Simulation summary

Calculations on Ir5Pd (P-3m1, no. 164) with PBEsol yield a volume of the unit cell (6 atoms) of 84.80 Å³.
Calculations on In2GaAlN4 (Amm2) with r2SCAN yield a unit cell volume of 209.7 Å³ and a number of atoms in the cell of 16.
Calculations on zinc chromate(VI) (Cmcm, no. 63) with r2SCAN+rVV10 yield a unit-cell volume (24 atoms) of 280.8 Å³ and a volume per atom of 11.70 Å³.
With HSE06, we obtain for Pd4NiPt4 (I4/mmm, no. 139) (remark: doubtful) a unit cell volume (18 atoms) of 266.1 Å³.